According to r²SCAN, LiSr2ReN4 [P21/m] has a hole effective mass along [010] of 0.92 m0, a m*h (12° off [101]) of 3.9 m0 and a m*h (19° off [101̄]) of 9.2 m0.
At the r²SCAN level, Sc₃O₃(AsO₄) [#160] shows an effective mass of holes in the a–b plane of 3.1 m0 and a hole eff. mass (c direction) of 4.1 m0.
According to r2SCAN+rVV10, C₁₄H₁₄IN₃O₃S [#2] has a hole effective mass at 18° from the a axis of 4.3 m0 and a hole effective mass at 21° from the normal to the ac plane of 11 m0.
At the r2SCAN+U level, ScHfV2O6 [P1] shows a hole effective mass at 3° from the c axis of 4.5 m0.